formula & symmetry & functional & result \\
\hline
CrAu3 & No. 221 & r²SCAN-L & cell volume V (4 atoms) 70.14 Å³; volume per atom 17.54 Å³ \\
AuSn2 & No. 225 & PW91 & cell volume V 314.4 Å³; number of atoms in the cell 12; volume per atom 26.20 Å³ \\